Computed values

DFT (r2SCAN) run on IrBa2O6 (space group Fm-3m, #225) finished: energy above hull (E_hull) = 93 meV per atom, E_coh per atom = 4.88 eV atom⁻¹, electronic density of states at the Fermi level N(E_F) = 0.47 per eV per atom, band-structure Sommerfeld coefficient γ_band = 9.90 mJ/(mol K²), density = 6.84 g/cm^3, spin-orbit-corrected formation energy per atom = -1.757 eV atom⁻¹
DFT (r2SCAN) run on VCrMnS4 (space group Cm, #8) finished: entropy of lattice vibrations at 50 K = 9.1 J/(mol K), entropy of lattice vibrations at 100 K = 42.7 J/(mol K), entropy of lattice vibrations at 200 K = 119.0 J/(mol K), entropy of lattice vibrations at 298 K = 177.8 J/(mol K), entropy of lattice vibrations at 600 K = 292.6 J/(mol K), entropy of lattice vibrations at 1000 K = 380.1 J/(mol K)
DFT (r2SCAN) run on Ta3SnS6 (space group P6_3/mcm, #193) finished: entropy of lattice vibrations at 50 K = 29 J/(mol K), entropy of lattice vibrations at 100 K = 86 J/(mol K), entropy of lattice vibrations at 200 K = 194 J/(mol K), entropy of lattice vibrations at 298 K = 277 J/(mol K), entropy of lattice vibrations at 600 K = 440 J/(mol K), entropy of lattice vibrations at 1000 K = 565 J/(mol K)
DFT (r2SCAN) run on Sn2IrMg8 (space group Immm, #71) finished: energy above hull (E_hull) = 52 meV per atom, E_coh per atom = 2.71 eV atom⁻¹, electronic density of states at the Fermi level N(E_F) = 0.29 per eV per atom, band-structure Sommerfeld coefficient γ_band = 7.6 mJ/(mol K²), density = 4.46 g/cm^3, spin-orbit-corrected formation energy per atom = -0.220 eV atom⁻¹
r²SCAN+rVV10 run on YSc2Sb (space group Cmcm) finished: energy above hull (E_hull) = 87 meV per atom, E_coh per atom = 4.58 eV atom⁻¹, electronic density of states at the Fermi level N(E_F) = 0.85 per eV per atom, band-structure Sommerfeld coefficient γ_band = 8.04 mJ/(mol K²), density = 4.82 g/cm^3, spin-orbit-corrected formation energy per atom = -0.685 eV atom⁻¹
DFT (r2SCAN) run on InTi3O (space group Pm-3m, #221) finished: energy above hull (E_hull) = 52 meV per atom, E_coh per atom = 5.10 eV atom⁻¹, electronic density of states at the Fermi level N(E_F) = 0.64 per eV per atom, band-structure Sommerfeld coefficient γ_band = 7.50 mJ/(mol K²), density = 6.14 g/cm^3
PBEsol+DMFT run on In2Rh (space group Fm-3m, #225) finished: Sommerfeld constant = 3.750 mJ/(mol K²)
DFT (r2SCAN) run on Zr5MoN6 (space group C2/m) finished: energy above hull (E_hull) = 65 meV per atom, E_coh per atom = 6.90 eV atom⁻¹, electronic density of states at the Fermi level N(E_F) = 0.40 per eV per atom, band-structure Sommerfeld coefficient γ_band = 11.3 mJ/(mol K²), density = 7.51 g/cm^3